DFT results

rhombohedral InCoF6 in R-3, #148, Zn_In defect, 1/4 substitution by MS-PBEl (remark: doubtful: it includes the strain energy of another functional's geometry) => substitution energy E_sub 1.3 eV
monoclinic BaIrO3 in C2/c, #15, Br_O defect (site 5 of 5), 1/18 substitution by optPBE-vdW (remark: doubtful: it includes the strain energy of another functional's geometry) => substitution energy E_sub 2.7 eV
chalcopyrite CuAlS2 in I-42d, #122, Ni_Al defect, 1/8 substitution by vdW-DF (remark: doubtful: it includes the strain energy of another functional's geometry) => substitution energy E_sub 2.7 eV
orthorhombic Pb5Sn3Te8 in Cmmm, #65, Ge_Pb defect (site 3 of 3), 1/10 substitution by r2SCAN+rVV10 (remark: doubtful: the cells may differ in a second way, such as a distortion that only some of them made, so their differences needn't come from the stated change) => substitution energy E_sub 1.1 eV
CuPN2 in I-42d, Re substituting for P, 1 in 10 by vdW-DF-cx (remark: doubtful: it includes the strain energy of another functional's geometry) => substitution energy E_sub 2.8 eV
Cu3AsS4 in P-43m, Cd substituting for As, 1 in 4 by vdW-DF-C09 (remark: doubtful: it includes the strain energy of another functional's geometry) => substitution energy E_sub -0.7 eV
Sr3Ni4Cu4 in I-42m, Au substituting for Cu, 1 in 12 by DFT (PBEsol) => substitution energy E_sub -0.9 eV
tetragonal Ni3ZnAl2 in P4/mmm, #123, Pb_Al defect, 1/8 substitution by PET-OMat-S (machine-learned potential) => substitution energy E_sub 3.0 eV
orthorhombic Sr5Bi3O in Fmmm, #69, Sn_Bi defect (9-fold site), 1/12 substitution by DFT (PBEsol) => substitution energy E_sub 0.4 eV
alpha-NiMoO4, W_Mo defect (site 1 of 2), 1/4 substitution by HSE06 hybrid DFT => substitution energy E_sub -0.8 eV
C54 TiSi2 in Fddd, #70, Pd_Si defect, 1/24 substitution by HSE06 hybrid DFT => substitution energy E_sub 1.1 eV
monoclinic ordered HfSnS3.5Se0.5 in Pm, #6, Al_Sn defect (next to 4 S and 2 Se), 1/4 substitution by PET-OMat-S (machine-learned potential) (remark: doubtful: it includes the strain energy of another functional's geometry) => substitution energy E_sub -0.7 eV